Calculated properties

compound & symmetry & method & electric field gradient Vzz at U [×10²¹ V/m²] & EFG asymmetry parameter η at the U site & electric field gradient Vzz at I [×10²¹ V/m²] & EFG asymmetry parameter η at the I site & modulus of the iodine nuclear quadrupole coupling e²Qq/h [MHz] & highest nuclear quadrupole resonance frequency of iodine [MHz] \\
\hline
UO2(IO3)2 (uranyl iodate) & No. 14 & r²SCAN & 88.8 & 0.12 & -59.9 & 0.34 & 996 & 292 \\